* monoclinic Ag2CdSiSTe3 in Cm: B3LYP calculated smallest direct gap 1.328 eV